crystal & symmetry & case & theory & remark & result \\
\hline
EuCoOSe & P63mc & - & r2SCAN & - & formation energy from the elements -1.83 eV per atom \\
tetragonal MgVRh$_2$ & P4/mmm & - & r²SCAN with spin–orbit coupling & - & MAE/V 0.17 MJ/m³; magneto-crystalline anisotropy energy E$_{MCA}$ 0.058 meV per magnetic atom \\
orthorhombic Cu$_2$PtSe$_4$ & Imma & - & r2SCAN & - & ε″ (interband, 0.5 eV) 30; ε″ (interband, 0.75 eV) 29; ε″ (interband, 1 eV) 17; ε″ (interband, 1.25 eV) 14; ε″ (interband, 1.5 eV) 14; ε″ (interband, 2 eV) 16 \\
Sc2In2GaN5 & R-3m & - & HSE06 & - & theoretical E$_{gap}$ 2.87 eV \\
monoclinic CaBi$_2$Ta$_2$O$_9$ & C2/m & - & r2SCAN & - & electric field gradient (EFG) V$_{zz}$ at calcium nuclei 0.27 ×10²¹ V/m²; EFG asymmetry parameter η at the Ca site 0.22; magnitude of the Ca quadrupole coupling constant 0.269 MHz; highest ν$_{NQR}$(Ca) 0.057 MHz; electric field gradient (EFG) V$_{zz}$ at bismuth nuclei -51.2 ×10²¹ V/m²; EFG asymmetry parameter η at the Bi site 0.08 \\
Sc6NiTe2 & P-62m & - & r2SCAN & - & vibrational contribution to the free energy at 50 K 28 meV atom⁻¹; vibrational contribution to the free energy at 100 K 24 meV atom⁻¹; vibrational contribution to the free energy at 200 K 4 meV atom⁻¹; vibrational contribution to the free energy at 298 K -27 meV atom⁻¹; vibrational contribution to the free energy at 600 K -166 meV atom⁻¹; vibrational contribution to the free energy at 1000 K -410 meV atom⁻¹ \\
orthorhombic VCoNiPt & Pmmm & - & r²SCAN with spin–orbit coupling & - & V orbital moment for magnetization along the c axis -0.020 μB; Co orbital moment for magnetization along the c axis 0.070 μB; Pt orbital moment for magnetization along the c axis 0.048 μB; orbital moment μ$_L$ of V for b-axis magnetisation -0.017 μB \\
R-3c CaCO3(10-14) on R-3m KBiS2(10-11) & - & - & r²SCAN+rVV10 & - & ideal work of separation (W$_{sep}$) 0.355 J m⁻²; d$_{min}$ (film–substrate) 2.59 angstrom; interface dipole 0.123 eV \\
tetragonal Sc$_5$Ni$_2$Bi & I4/mcm & - & r2SCAN & - & plasma frequency 1.66 eV; Fermi velocity v$_F$ (rms) 1.58 ×10⁵ m/s; ρλ 31.5 ×10⁻¹⁶ Ω m²; lowest Drude plasma frequency 1.64 eV; maximum plasma energy ħω_p 1.66 eV; resistivity × MFP along the best axis 29.8 ×10⁻¹⁶ Ω m² \\
NbFeP & Pnma & - & r2SCAN & - & relative increase in electrical resistivity with temperature at room temperature 0.40 % per K; ρ(77 K) 4.5 uOhm cm; 8 nm wire resistivity at room temperature along the best of three axes 76 uOhm cm; current-weighted carrier mean free path ℓ (300 K) 8.1 nm; transport relaxation time τ$_{tr}$ (Drude model, 300 K) 31 fs; κ$_{el}$ at room temperature from the Wiedemann–Franz relation 15 W/m-K \\
Pt3Cd & Pm-3m & - & r2SCAN & - & minimum platinum–cadmium bond distance d$_{min}$ 2.83 angstrom; shortest Pt–Pt distance 2.83 angstrom \\
rhombohedral Zn$_2$InCr$_3$S$_8$ & R$\bar{3}$m & - & HSE06 & - & theoretical min. direct gap 2.49 eV \\
CaZn(SO4)2 & C2/m & - & HSE06 & - & ε$_{inf}$ 2.58; n 1.61; linear birefringence 0.015; normal-incidence reflectivity from ε$_∞$ 0.054; electronic polarizability 12.2 Å³ per formula unit \\
L12 La$_3$In & - & - & r2SCAN & metallic, and in good metals electrons carry most of the heat & Pugh's ratio B/G 1.56; longitudinal sound velocity 3.16 km/s; v$_t$ 1.86 km/s; v$_m$ 2.06 km/s; Debye temperature θ$_D$ 192 K; κ$_{min}$ 0.37 W/m-K \\
Sr$_2$LuRuO$_6$ double perovskite & - & - & r2SCAN & - & K$_0$ 156 GPa \\
monoclinic BiCrF$_5$ & C2/c & - & r²SCAN+U shifted to the HSE06 gap & - & direct absorption onset at α = 1 μm⁻¹ 3.63 eV; theoretical E$_{onset}$ − E$_g$ 0.15 eV; direct absorption onset at α = 10 μm⁻¹ 4.23 eV; optical absorption coefficient for vertical transitions at a wavelength of 589 nm 0.00 per μm; theoretical maximum power conversion efficiency of a 0.5 μm thick solar cell from direct absorption 0.8 % \\
monoclinic SrCeAlS$_4$ & P2$_1$/m & - & r2SCAN & - & distance to the convex hull 31 meV atom⁻¹; cohesive energy per atom 5.06 eV per atom; D$_{calc}$ 3.71 g/cc \\
NaSi2N3 & Cmc21 & at 600 K & r2SCAN & - & cubic anharmonicity of the forces at classical thermal amplitudes as a percentage of the harmonic term 17; % of heat-carrying phonon scattering from 4ph processes 10; percentage of lattice thermal conductivity from wave-like tunnelling 4 \\
ZrAu4 & I4/m & - & r2SCAN & - & theoretical E$_g$^SOC 0.00 eV \\
monoclinic Pt$_4$B$_3$ & C2/c & - & r2SCAN & - & formation energy from the elements -0.18 eV per atom \\
tetragonal FeGeAsO & P4/nmm & - & r²SCAN+rVV10 & In frozen waves, with the same functional and other k-points, the mode nearest to the one at 323 cm⁻¹ lies at 282, so that frequency is doubtful & pressure coefficient of the highest-frequency mode 8.2 cm-1/GPa; mode Grüneisen parameter γ of the highest optical phonon 0.54; minimum phonon Gruneisen parameter with a low-frequency cutoff of 50 cm-1 -0.75; volumetric elastic modulus 30 GPa \\
BaSn2Sb2 & I4/mmm & - & r²SCAN+rVV10 & - & electric field gradient (EFG) V$_{zz}$ at antimony nuclei -23.8 ×10²¹ V/m²; EFG asymmetry parameter η at the Sb site 0.00; magnitude of the Sb quadrupole coupling constant 313 MHz; highest ν$_{NQR}$(Sb) 93.8 MHz \\
KSnO(PO4) & Pna21 & O vacancy, site 4a at 0.24 0.54 0.68 & HSE06 & - & transition level (2+/0) above E$_v$ 2.41 eV; transition level (2+/0) below E$_c$ 2.77 eV; acceptor ionization energy (0/-) 4.58 eV; acceptor level (0/-) below E$_c$ 0.60 eV; double acceptor level (-/2-) above E$_v$ 4.69 eV; double acceptor level (-/2-) below E$_c$ 0.50 eV \\
rhombohedral Rb$_2$PbHf$_3$O$_8$ & R3m & - & r2SCAN & - & theoretical min. direct gap 4.25 eV; theoretical E$_g$^SOC 3.96 eV \\